Computed values

Calculations on Ga2PN [P-4m2] with PBE yield a cell volume of 63.84 Å³, a number of formula units Z of 1 and a volume per atom of 15.96 Å³.

Calculations on KRb5Ag2Br4 [C2/m] with r2SCAN yield a cell volume (24 atoms) of 1018 Å³.

Calculations on TaGe2 [P6222] with r2SCAN+rVV10 yield a cell volume of 143.0 Å³ and a number of atoms in the cell of 9.

Calculations on Cd3Hg5S7Se [P3m1] with LDA yield a cell volume of 390.6 Å³ and a number of formula units Z of 1.